Calculated properties

compound & space group & method & result \\
\hline
Os$_2$ZrEr & No. 123 & DFT (r2SCAN) & volume of the unit cell (Z = 1) 72.80 Å³ \\
EuSe$_2$ (europium diselenide) & No. 140 & PBE+D3 & cell volume 297.8 Å³; number of atoms in the cell 12; volume per atom 24.82 Å³ \\